First-principles data

Compound	Space group	Method	Principal EFG component Vzz at the Zn site [×10²¹ V/m²]	Zn quadrupolar asymmetry parameter ηQ	Magnitude of the Zn quadrupole coupling constant [MHz]	max. NQR freq. (Zn) [MHz]
ZnTl2I4	P21	r²SCAN+rVV10	0.66	0.57	1.96	0.557